Calculated properties

KBi2 (Fd-3m) by PBE+D3(BJ) => volume of the conventional unit cell (Z = 8) 847.9 Å³, volume per atom 35.33 Å³
Rb2SbCl2F3 (Cmc21) by r2SCAN => cell volume 793.6 Å³, number of formula units Z 4
Cu2CdIn2Se5 (Cm) by r2SCAN => volume of the conventional unit cell (Z = 2) 508.0 Å³, volume per atom 25.40 Å³
rock-salt ZrN by r2SCAN => cell volume V 96.47 Å³, number of atoms in the cell 8, volume per atom 12.06 Å³
MgZr4In (Cmmm) by r2SCAN => cell volume V (Z = 2) 271.8 Å³
Cs2TeI6 (Fm-3m) by PBEsol => volume of the unit cell (36 atoms) 1564 Å³
Ba2Yb(BO3)2 (C2/m) by r2SCAN => unit cell volume (Z = 2) 307.3 Å³, volume per atom 13.97 Å³
InNaO (P4/mmm) by LDA => volume of the conventional unit cell 47.47 Å³, number of atoms in the cell 3
BaMn2(PO4)2 (R-3) by r2SCAN+U => cell volume V (hexagonal axes, 39 atoms) 494.1 Å³
Ir2AlGa (Fm-3m) by HSE06 => unit-cell volume 216.4 Å³, number of formula units Z 4
ZnCrTiSe3S (P4_1) by HSE06+D3 => unit-cell volume (Z = 4) 556.6 Å³, volume per atom 19.88 Å³
CdCuAl4O8 (F-43m) by SevenNet-l3i5 (machine-learned potential) => unit cell volume 575.9 Å³, number of formula units Z 4
HfCoC (P-62m) by r2SCAN => unit cell volume (9 atoms) 99.81 Å³
ScMo3B6 (Amm2) by r2SCAN => volume of the unit cell (Z = 2) 191.8 Å³
AcNi2 (P6/mmm) by PBE => conventional cell volume (Z = 1) 62.67 Å³
Pb3Si3WO12 (R3) by PBEsol => volume of the unit cell (hexagonal axes, Z = 3) 934.3 Å³
TaAs (I4_1md) by PBE => unit cell volume 141.1 Å³, number of formula units Z 4
SrAuBi (P-6m2) by r2SCAN+D3(BJ)-ATM => cell volume (3 atoms) 90.41 Å³
Y5InN6 (P2/m) by PBEsol => conventional cell volume (Z = 1) 168.6 Å³
WNbSi2P2 (P4mm) by r2SCAN => cell volume V (Z = 1) 88.33 Å³
InGaAl2Sb4 (Pm) by LDA => unit cell volume 236.0 Å³, number of atoms in the cell 8
ZrCuInBi (P4/nmm) by MACE-MPA-0 (machine-learned potential) => volume of the conventional unit cell (Z = 2) 172.5 Å³
Hg3ZnS2Se2 (P3m1) by PBEsol => volume of the conventional unit cell 203.8 Å³, number of formula units Z 1
Y2InN3 (Immm) by PBE => unit cell volume (12 atoms) 170.7 Å³, volume per atom 14.23 Å³
K2Na6Mg7ZnH24 (R-3) by r2SCAN => conventional cell volume (hexagonal axes) 1351 Å³, number of atoms in the cell 120, volume per atom 11.26 Å³
Tb2O2S (P-3m1) by HSE06 => volume of the unit cell (Z = 1) 83.19 Å³, volume per atom 16.64 Å³
diamond cubic Sn by SOGGA => unit cell volume 275.8 Å³, number of atoms in the cell 8
CoZn2Se2O9 (P21/m) by PBE+U => cell volume (Z = 2) 395.6 Å³
YLuAu6 (Pmm2) by optPBE-vdW => cell volume 161.0 Å³, number of formula units Z 1
Nb2GeC MAX phase (P6_3/mmc) by PBE => unit cell volume 115.8 Å³, number of atoms in the cell 8
orthorhombic CuSe by PBE+D3(BJ) => volume of the unit cell (Z = 12) 459.3 Å³
AgCuCl2 (P3m1) by MACE-MPA-0+D3(BJ) (machine-learned potential) => unit cell volume 87.60 Å³, number of atoms in the cell 4, volume per atom 21.90 Å³